Calculated properties

Crystal  Symmetry  System  Functional  Result  measured
SiC  P-6m2  -  GGA-PBEsol  mass density 3.049 g/cm^3; average nearest-neighbor distance ⟨d_NN⟩ 1.758 angstrom; a 3.068 angstrom; lattice constant c 5.358 angstrom; avg. NN distance at the C site (4 neighbors) 1.827 angstrom  SiC (6H, P63mc): density = 3.226 g/cm³ (ceramic, alpha SiC, mainly 6H, grain size 4 um)
monoclinic LiBaVO4  C2/m  -  r²SCAN  mass density 4.33 g/cm^3; atomization energy per atom 5.66 eV per atom  -
orthorhombic RuRhP  Pnma  -  r²SCAN  mass density 9.80 g/cm^3; energy relative to competing phases 88 meV atom⁻¹; atomization energy per atom 5.61 eV per atom; N(E_F) 0.49 per eV per atom  -
trigonal YZnON  P3m1  -  r²SCAN  mass density 5.73 g/cm^3; energy relative to competing phases 65 meV atom⁻¹; atomization energy per atom 5.22 eV per atom  -
tetragonal KCr2OF5  P4/mmm  -  GGA-PBE  mass density 3.53 g/cm^3; energy relative to competing phases 129 meV atom⁻¹; atomization energy per atom 4.48 eV per atom  -
monoclinic LiNiF4  P21/c  -  r²SCAN+U  mass density 3.87 g/cm^3; energy relative to competing phases 4 meV atom⁻¹  -
triclinic SiB2P2  P1  spin-unpolarized  r²SCAN  mass density 2.84 g/cm^3; atomization energy per atom 5.05 eV per atom  -
K2BiGaF6  P2/m  -  r²SCAN  mass density 4.19 g/cm^3; atomization energy per atom 3.88 eV per atom  -
triclinic CuNbRe2S4  P-1  -  GGA-PBE  mass density 7.79 g/cm^3; energy relative to competing phases 81 meV atom⁻¹; atomization energy per atom 5.36 eV per atom  -
triclinic Be2Ni3F13  P-1  -  r²SCAN+U  mass density 3.53 g/cm^3; energy relative to competing phases 31 meV atom⁻¹  -
NbOCl3·H2O  P21/m  -  r²SCAN  mass density 2.54 g/cm^3; energy relative to competing phases -13 meV atom⁻¹; atomization energy per atom 4.21 eV per atom  -
rhombohedral LiGeP  R3m  -  rev-vdW-DF2  mass density 3.25 g/cm^3  -
monoclinic Bi3CdO5I  P21  -  r²SCAN+D4  mass density 7.93 g/cm^3  -
CuFeS2  P41212  -  r²SCAN  mass density 4.08 g/cm^3; energy relative to competing phases 27 meV atom⁻¹; atomization energy per atom 4.13 eV per atom  CuFeS2 (tetragonal, I-42d): density = 4.2 g/cm³ (298 K)
Pb2Zn3F12  R-3  -  r²SCAN+rVV10  mass density 5.73 g/cm^3; atomization energy per atom 3.68 eV per atom  -
Si7H10  R3  -  r²SCAN  mass density 1.14 g/cm^3; energy relative to competing phases 60 meV atom⁻¹; atomization energy per atom 3.24 eV per atom  -